Simulation summary

At the HSE06 level, N on O's site next to Ti on Ga's site in beta-Ga2O3 [C2/m] (remark: shallow levels aren't counted) shows a most negative thermodynamically stable charge state of 0 e. According to HSE06, the C(Si)-K(i) associate in alpha-quartz SiO2 (remark: the host may rearrange around C_Si–K_i(-1); shallow levels aren't counted) has a most negative thermodynamically stable charge state of -1 e. According to HSE06, Si on Sc's site next to Si on Sc's site in cubic Sc2O3 [Ia-3] (remark: some electrons of Si_Sc–Si_Sc(-4) may be the host's own; shallow levels aren't counted) has a most negative thermodynamically stable charge state of -4 e. According to HSE06, the Sb(Si)-H(i) associate in zinc-blende SiGe (chemically ordered alloy) (remark: Sb_Si–H_i(0) can rearrange into a lower defect; Sb_Si–H_i can rearrange into a lower defect; shallow levels aren't counted) has a most negative thermodynamically stable charge state of 0 e. According to HSE06, the B(Be)-V(O) associate in wurtzite BeO (remark: B_Be–v_O(-5) can rearrange into a lower defect; B_Be–v_O(-5) is lower with its parts further apart; some electrons of B_Be–v_O(-5) may be the host's own; B_Be–v_O(-5) may not be converged; B_Be–v_O can rearrange into a lower defect; shallow levels aren't counted) has a most negative thermodynamically stable charge state of -5 e. According to HSE06, the Ta(Hf)-H(i) associate in HfO2 [Pca2_1] (remark: some electrons of Ta_Hf–H_i(-6) may be the host's own; Ta_Hf–H_i(-6) may not be converged; shallow levels aren't counted) has a most negative thermodynamically stable charge state of -6 e. At the HSE06 level, the Zn(Ga)-V(Ga) associate in GaSb-I (remark: shallow levels aren't counted) shows a most negative thermodynamically stable charge state of -4 e. At the HSE06 level, Ca(In) in c-In2O3 (remark: shallow levels aren't counted) shows a most negative thermodynamically stable charge state of -1 e. According to HSE06, the Cl(C)-P(Si) associate in 4H-SiC (remark: shallow levels aren't counted) has a most negative thermodynamically stable charge state of -1 e. At the HSE06 level, interstitial H in Cu2O [Pn-3m] (remark: the host may rearrange around H_i(-1); shallow levels aren't counted) shows a most negative thermodynamically stable charge state of -1 e. According to HSE06, the Si(Hf)-W(Hf) associate in HfZrO4 [Pc] (chemically ordered alloy) (remark: some electrons of Si_Hf–W_Hf(-6) may be the host's own; Si_Hf–W_Hf(-6) may not be converged; the host may rearrange around Si_Hf–W_Hf(-6); shallow levels aren't counted) has a most negative thermodynamically stable charge state of -6 e.